Calculated properties

DFT-HSE06 predicts that Zn_Ga-Vac_Ga in zinc-blende GaSb (remark: the host may rearrange around Zn_Ga–v_Ga(0)) has a metastable transition level above valence band (0/-1) of 0.25 eV and a metastable transition level below conduction band (0/-1) of 0.51 eV.
DFT-r2SCAN predicts that Y3ZnIn2 (space group P4/mmm) has a states at the Fermi level of 0.53 per eV per atom.